{"formula": "Mn₂NiS₄", "sg": "#227", "xc": "r²SCAN+SOC", "spin magnetisation [T]": 0.59}
{"formula": "Hf", "sg": "#194", "experimental value": "Hf (hcp, P63/mmc): electron–phonon coupling constant = 0.41 (by McMillan's formula, from Tc and Debye temperature with mu* = 0.17)", "xc": "r²SCAN", "plasma energy [eV]": 4.4, "root mean square Fermi speed [×10⁶ m/s]": 0.39, "states of both spins at Fermi level [per eV per atom]": 1.12, "electron phonon coupling lambda": 0.80, "transport electron phonon coupling": 0.88, "phonon energy below which half of the transport coupling lies [meV]": 12}
{"formula": "Zn₂PtHf", "sg": "#63", "xc": "r²SCAN", "reflectance (450 nm) [%]": 55, "reflectance (550 nm) [%]": 50, "reflectance (633 nm) [%]": 52, "reflectance (650 nm) [%]": 53}
{"formula": "Hg₅Na", "sg": "#65", "xc": "r²SCAN", "states at the Fermi level [per eV per atom]": 0.34}
{"formula": "SnK₂Cl₂F₄", "sg": "#139", "xc": "r²SCAN", "mean Bader basin volume (K) [Å³]": 21.5, "mean Bader basin volume (Sn) [Å³]": 10.2, "mean Bader basin volume (Cl) [Å³]": 37.1, "mean Bader basin volume (F) [Å³]": 17.4}
{"formula": "spinel MgRh2O4", "sg": "Fd-3m", "xc": "r²SCANh", "theoretical band gap [eV]": 2.6}
{"formula": "Bi₃PaBa₂", "sg": "#12", "xc": "r²SCAN", "volume [Å³ per atom]": 40}
{"formula": "BiIrSe", "sg": "P213", "case": "Bi vacancy, in the growth that favours it most", "xc": "r²SCAN with HSE06 band edges", "formation energy with Fermi level at valence band top (charge +3) [eV]": 3.24, "formation energy with Fermi level at valence band top (charge +2) [eV]": 3.08, "formation energy with Fermi level at valence band top (charge +1) [eV]": 3.02, "formation energy with Fermi level at valence band top (charge 0) [eV]": 3.61, "formation energy with Fermi level at valence band top (charge -1) [eV]": 4.56}